* amorphous Ge0.42Te0.29Se0.29: r²SCAN+rVV10 (remark: a learned potential made the glass) cv (harmonic, 500 K) 0.272 J/g·K, cv (harmonic, 600 K) 0.273 J/g·K
* La3EuHf4O14 (space group R-3m): r2SCAN magnetization M 0.27 μB/atom
* rutile germanium dioxide, antimony-vacancy pair (Sb(Ge)–V(Ge)): PBE0 (remark: the host may rearrange around Sb_Ge–v_Ge(+1); the host may rearrange around Sb_Ge–v_Ge(0)) transition level ε(0/+1) measured from the VBM 1.67 eV
* Sc2MnRh3 (space group Cmmm), (100) surface, 4.4 Å film: LDA work function φ 4.03 eV
* Eu2MgSi2O7 (space group P-421m), La substituting for Eu, 1 in 8: SevenNet-l3i5 (machine-learned potential) energy of substitution 0.03 eV
* Sn4AlMg3Ba2 (space group P-4m2, No. 115): r2SCAN E_f -0.50 eV per atom
* ilmenite-type MnSnO3 (space group R-3): r²SCAN+U K/G 2.80, longitudinal elastic wave velocity (vl) 6.21 km s⁻¹, transverse sound velocity 3.06 km s⁻¹, mean sound speed 3.43 km s⁻¹, Debye characteristic temperature 445 K, lower limit of lattice thermal conductivity 1.3 W/mK
* Hg2Ba (110) surface (space group Imma, No. 74), slab thickness = 8.6 Å: BEEF-vdW (remark: doubtful: it includes the strain energy of another functional's geometry) specific surface energy 0.45 J/m²
* AuRbSe (space group Cmcm, No. 63), lead dopant on a gold site, substituted fraction x = 1/8: r2SCAN cell spin magnetic moment 1 Bohr magnetons, largest single-site spin moment (m_max) 0.228 Bohr magnetons
* Sn3Se3S (space group P21/m, No. 11): r²SCAN+rVV10 stiffness matrix element C44 20.7 GPa, stiffness matrix element C55 13.1 GPa, stiffness matrix element C66 29.7 GPa, stiffness matrix element C15 -6.0 GPa, stiffness matrix element C25 -4.8 GPa, stiffness matrix element C35 -0.6 GPa
* FeMgTlCl5 (space group C2/c, No. 15): r²SCAN+U+rVV10 largest spin magnetic moment in an atom-centered sphere 3.51 Bohr magnetons
* CoZr2Hf (space group Cmcm, No. 63): r2SCAN partial DOS of Hf 5d states at EF per eV and Hf atom 0.83, partial DOS of Zr 4d states at EF per eV and Zr atom 0.68, partial DOS of Co 3d states at EF per eV and Co atom 0.39
* Ta4Cu2N (space group Fd-3m): r2SCAN volume 14.0 Å^3/atom
* Hg0.25Zn0.75S0.6875Se0.1875Te0.125/Ge on Ge(110): HSE06+SOC ΔEv (Hg0.25Zn0.75S0.6875Se0.1875Te0.125 relative to Ge) -1.228 eV, calculated energy gap of Hg0.25Zn0.75S0.6875Se0.1875Te0.125 1.704 eV, calculated energy gap of Ge 0.716 eV
* CrLiF4 (space group I41md, No. 109): r²SCAN+U shifted to the HSE06 gap refractive index n (λ → ∞) 1.54, optical dielectric constant 2.37, index of refraction n for 589 nm light 1.55, birefringence Δn at long wavelengths 0.029, birefringence at a wavelength of 589 nm 0.029, constringence 60
* AuFeCs2Cl6 (space group I4/mmm, No. 139): r²SCAN+U+rVV10 E_f -1.43 eV per atom
* Y3ScO6 (space group Cmc21), at 600 K: r2SCAN median phonon MFP for thermal transport 17 nm, median group velocity vg of the heat carriers 3.4 km s⁻¹, τ_median of heat-conducting phonons 3.4 ps
* W7Cu4Y4TeO32 (space group P1, No. 1): HSE06 E_f -2.19 eV per atom
* YScIn2O6 (space group R3): r2SCAN strongest IR peak position 399 1/cm, band strength A of the most intense IR absorption 3098 km/mol, summed IR intensity ΣI_IR 8643 km/mol, highest polar LO phonon frequency 641 1/cm
* NdP5 (space group P21/m, No. 11): r2SCAN stiffness matrix element C11 96.4 GPa, stiffness matrix element C12 40.8 GPa, stiffness matrix element C13 38.4 GPa, stiffness matrix element C22 164 GPa, stiffness matrix element C23 39.0 GPa, stiffness matrix element C33 133 GPa
* Ac3Zn2MnO9 (space group P-3m1): r²SCAN+U E_f -2.77 eV per atom
* K2Zn5As4 (space group Cmcm): r²SCAN+SOC energy separation of the spin-split valence bands 0.00 meV, valence-band linear Rashba/Dresselhaus spin-splitting coefficient 0.00 eV Å, conduction-band spin splitting 0.00 meV, linear spin-splitting coefficient of the conduction band 0.00 eV Å
* HgBeS2 (space group Cm): r2SCAN convex hull distance ΔE_hull 78 meV atom⁻¹, cohesive energy (E_coh) 3.20 eV per atom, density 5.88 g/cm^3, ΔHf (incl. SOC) -0.662 eV per atom
* SnHfSrBaO6 (110) surface (space group F-43m, No. 216), terminated by half a plane of O, with BaSrHfSnO2 beneath: r2SCAN specific surface energy 1.45 J/m²